DFT results

Q: What does SCAN give for cubic HgTe in No. 216?
A: The unit cell volume is 272.3 Å³, the number of formula units Z is 4 and the volume per atom is 34.04 Å³.

Q: What does DFT (r2SCAN) give for GaZn3Ir2Fe4Ru2Ti4 in No. 42 (remark: doubtful)?
A: The unit cell volume is 873.6 Å³, the number of atoms in the cell is 64 and the volume per atom is 13.65 Å³.

Q: What does DFT (r2SCAN) give for CoFeSi4 in No. 166?
A: The unit cell volume (hexagonal axes, 18 atoms) is 227.0 Å³.

Q: What does r2SCAN+rVV10 give for BiHgK in No. 194?
A: The unit cell volume (Z = 2) is 213.4 Å³.

Task: estimate the DFT (r2SCAN) result for ZnGeAs2 in No. 115.
Answer: unit cell volume (Z = 1) 90.08 Å³ and volume per atom 22.52 Å³

Task: estimate the DFT (PBEsol) result for Sr2MgB2S6 in C2/m.
Answer: unit cell volume (22 atoms) 450.7 Å³ and volume per atom 20.49 Å³

Task: estimate the DFT (r2SCAN) result for Sc3TiN3 in Cm.
Answer: unit cell volume (14 atoms) 176.8 Å³

Task: estimate the DFT (LDA) result for GaIn5NAs5 in No. 8.
Answer: unit cell volume (Z = 2) 584.8 Å³